Calculations on As4 Li4 Sr3 (Immm) with r²SCAN yield a cell volume V (22 atoms) of 476.1 Å³. Calculations on C1 Ge7 (P3m1) with GFN1-xTB (tight binding) yield a cell volume V (8 atoms) of 172.0 Å³ and a volume per atom of 21.50 Å³. With PBEsol, we obtain for Bi1 In2 Sb1 Sn2 (P-4m2) a cell volume V of 191.7 Å³ and a number of formula units Z of 1. Calculations on Cl12 Cs4 Hf1 Ti1 (R-3m) with PET-OMat-S (machine-learned potential) yield a cell volume V (hexagonal axes) of 1822 Å³ and a number of formula units Z of 3. With HSE06, we obtain for Co1 Fe1 Ni5 Pd2 (Cm) a cell volume V of 226.4 Å³ and a number of formula units Z of 2. Calculations on C16H24I4CuN2 (C2) with HSE06+D3 yield a cell volume V (94 atoms) of 1176 Å³. With r2SCAN-L, we obtain for Hf1 Si1 Ta1 (P4/nmm) a cell volume V (6 atoms) of 106.5 Å³. Calculations on V12Co3Pd (Fm-3) with PBEsol yield a cell volume V of 794.1 Å³ and a number of atoms in the cell of 64. With optB88-vdW, we obtain for Nb1 Se3 Sn2 Te3 (P3m1) a cell volume V of 251.3 Å³ and a number of formula units Z of 1. With r²SCAN, we obtain for ordered W0.5Mo0.5O3 (P4/nmm) a cell volume V (16 atoms) of 225.3 Å³. Calculations on ordered HgGeSe0.5S0.5 (Pmm2) with PBEsol yield a cell volume V of 142.9 Å³ and a number of atoms in the cell of 6. With r²SCAN, we obtain for O3 Sr1 Zr1 (R-3c) a cell volume V (hexagonal axes) of 418.5 Å³ and a number of atoms in the cell of 30. Calculations on Al1 In2 N2 (Cmc21) with r²SCAN yield a cell volume V (Z = 32) of 2477 Å³. Calculations on Cu3IrIn8 (Pm-3m) with r²SCAN yield a cell volume V (Z = 1) of 251.8 Å³. With HSE06, we obtain for Al1 Mn1 Pt1 Rh1 (F-43m) a cell volume V (Z = 4) of 226.7 Å³. With r2SCAN+rVV10, we obtain for La4 N1 Sb1 Sn1 (Cmcm) a cell volume V (28 atoms) of 831.0 Å³ and a volume per atom of 29.68 Å³. Calculations on B1 Zr1 (Pnma) with MS-B86bl yield a cell volume V (8 atoms) of 108.6 Å³. With rev-vdW-DF2, we obtain for Tl2LiMnH6 (P-3m1) a cell volume V of 125.4 Å³, a number of formula units Z of 1 and a volume per atom of 12.54 Å³. With rigid-ion Morse (force field), we obtain for ZrGeO4 (I-4m2) (remark: doubtful: it relaxed to a cell whose proportions differ from the given one's by over 8%) a cell volume V of 147.9 Å³, a number of atoms in the cell of 12 and a volume per atom of 12.32 Å³. With PET-OMat-S (machine-learned potential), we obtain for Cs2KHoCl6 (Fm-3m) a cell volume V (40 atoms) of 1446 Å³ and a volume per atom of 36.16 Å³. Calculations on CaThB2N4 (R32) with r²SCAN yield a cell volume V (hexagonal axes, 72 atoms) of 858.2 Å³ and a volume per atom of 11.92 Å³. With r²SCAN, we obtain for O2 Sc1 Se1 Y1 (P21/m) a cell volume V of 172.0 Å³ and a number of formula units Z of 2. Calculations on HfRu2NiGe2 (P-4m2) with MACE-MPA-0 (machine-learned potential) yield a cell volume V (6 atoms) of 91.53 Å³. With rev-vdW-DF2, we obtain for Ge1 Ni3 Zn3 (R-3m) a cell volume V (hexagonal axes) of 279.4 Å³ and a number of atoms in the cell of 21. Calculations on SeO2 (P42/mbc) with rev-vdW-DF2 yield a cell volume V (24 atoms) of 353.1 Å³. With r2SCAN+rVV10, we obtain for F1 Li1 (Fm-3m) a cell volume V (8 atoms) of 62.72 Å³ and a volume per atom of 7.840 Å³. Calculations on Pt1 Te4 Ti1 (P2/m) with r2SCAN+D3(BJ) yield a cell volume V of 161.1 Å³, a number of atoms in the cell of 6 and a volume per atom of 26.84 Å³. Calculations on ordered CsCd0.5Hg0.5H3 (Fm-3m) with PBE yield a cell volume V (40 atoms) of 651.8 Å³. Calculations on Ni1 O6 Sr2 U1 (Fm-3m) with r²SCAN yield a cell volume V (Z = 4) of 545.1 Å³. With r²SCAN, we obtain for CrNi2Al (Pm-3m) (remark: not the ground state) a cell volume V (16 atoms) of 193.7 Å³. With r²SCAN, we obtain for rhombohedral GeTe a cell volume V (hexagonal axes) of 167.5 Å³ and a number of formula units Z of 3. Calculations on Al1 Ge8 Y4 (Pmm2) with r²SCAN yield a cell volume V of 272.7 Å³ and a number of atoms in the cell of 13.